Simulation summary

r2SCAN meta-GGA gives orthorhombic Ga2CuPN4 (Pmn2_1) a unit cell volume (16 atoms) of 167.7 Å³.